DFT results

At the r²SCAN level, a CaSi contact to CdSe(0001̄) shows an interfacial energy of -2.06 J m⁻².

At the r²SCAN level, a MoSi₂ contact to Si(111), with segregated Sb shows an interfacial energy of 1.73 J m⁻².